Calculated properties

According to r²SCAN, ZnHg2PbTe4 in Pmm2 has a volume of the conventional unit cell (8 atoms) of 289.8 Å³.
At the r²SCAN level, TiZn4Mg11S16 in I4/mmm shows a volume of the conventional unit cell of 1107 Å³, a number of atoms in the cell of 64 and a volume per atom of 17.30 Å³.